Calculations on LaYCu$_2$S$_4$ (space group P$\bar{3}$m1) (+0.75% biaxial strain in the (11-20) plane) with r2SCAN meta-GGA yield a mean electronic relative permittivity of 5.093 and a long-wavelength refractive index (mean over directions) of 2.257.
With DFT (PBEsol), we obtain for Cs$_2$Pd$_2$PtSe$_4$ (space group Fmmm) (+1.5% biaxial strain in the (010) plane) (remark: doubtful) a mean electronic relative permittivity of 7.124 and a long-wavelength refractive index (mean over directions) of 2.669.
With DFT (PBEsol), we obtain for Na2GeBr2Cl2 (space group Cmmm) a mean electronic relative permittivity of 3.670 and a long-wavelength refractive index (mean over directions) of 1.916.
Calculations on ordered SrAl$_{0.5}$Ga$_{1.5}$S$_2$Se$_2$ (space group Pm) with r2SCAN meta-GGA yield a mean electronic relative permittivity of 5.036 and a long-wavelength refractive index (mean over directions) of 2.244.